Calculated properties

r2SCAN run on MgPd4Cu (space group C2/m) finished: single-crystal elastic constant C46 = 9.5 GPa
r2SCAN run on Sc2IrCuIn4 (space group #38) finished: 400–700 nm absorption cross section per volume of a sphere in water in the small-particle limit = 14 μm²/μm³, 700–1350 nm absorption cross section per volume of a sphere in water in the small-particle limit = 5.4 μm²/μm³
PBEsol run on CaIr2SiGe (space group I4mm), +1% biaxial strain in the (100) plane finished: density of electronic states g(E) within roughly 0.2 eV on either side of the Fermi level = 0.282 states/eV per atom, strain energy per atom = 2.736 meV per atom, mean in-plane stress σ∥ (positive = tensile) = 2.501 GPa
r²SCAN+rVV10 run on InTeBr (space group #14), T = 300 K finished: cubic anharmonic force as a percentage of the harmonic force at classical thermal displacements = 21, percent 4-phonon contribution to τ⁻¹ of heat-carrying phonons = 19, percentage of lattice thermal conductivity from wave-like tunnelling = 10
r2SCAN run on InCr5S8 (space group #1) finished: maximum integrated spin magnetization within an atomic sphere = 2.63 μ_B
HSE06 run on C12H16K2MgN12O16 (space group #12) finished: theoretical VBM–CBM gap = 6.1 eV
r²SCAN + spin-orbit coupling run on RbAgZrCl6 (space group P-31c) finished: spin-splitting energy ΔE (VB) = 0.00 meV, coefficient α of the SOC-induced valence-band spin splitting = 0.00 eV Å, SOC-induced conduction-band spin splitting = 0.00 meV, linear spin-splitting coefficient of the conduction band = 0.00 eV Å
HSE06 run on K3ErSi3O8(OH)2 (space group #62), potassium antisite on the erbium site (remark: further charges may be stable; 4f levels left out) finished: transition level ε(1−/2−) measured from the VBM = 1.83 eV, transition level ε(1−/2−) measured down from the CBM = 4.71 eV
r²SCAN+rVV10 run on C7H8N2O3S (space group P-1) finished: single-crystal elastic constant C45 = -0.3 GPa, single-crystal elastic constant C46 = 3.9 GPa, single-crystal elastic constant C56 = -1.0 GPa
Meep, on r²SCAN+rVV10 run on HgTaSe2 (space group #187) finished: image contrast of the mask's dense lines = 95.1 %, mask-induced best-focus difference between two pitches = 6.1 nm
HSE06 run on K2PbHgO4 (space group #10) finished: theoretical VBM–CBM gap = 1.4 eV
r²SCAN+U+rVV10 run on LiTl2MnBr5 (space group #36) finished: hull distance = 22 meV per atom, volumetric mass density = 5.54 g/cc, heat of formation with spin-orbit effects included = -1.179 eV per atom
r²SCAN shifted to the HSE06 gap + spin-orbit coupling run on Bi2OS2 (space group #129) finished: theoretical absorption edge offset above Eg = 0.00 eV, direct optical absorption onset E_onset at 10 μm⁻¹ = 1.18 eV, direct absorption coefficient at 589 nm = 50 per μm, ideal solar conversion efficiency of a 0.5 micron thick PV cell without phonon-assisted absorption = 23.1 %
r2SCAN run on Cs2TlInF6 (space group Fm-3m) finished: electron effective mass = 0.85 m0
evGW0@r²SCAN run on M-YNbO4 finished: theoretical minimum direct energy gap = 5.877 eV; vs measured: optical gap 4.3 eV (luminescence excitation spectrum)
r²SCAN with HSE06 band edges run on Si(111) with a Hf3Si2 overlayer, with segregated In (remark: this method failed its lab check) finished: ΦBn = 0.39 eV, ΦBp = 0.72 eV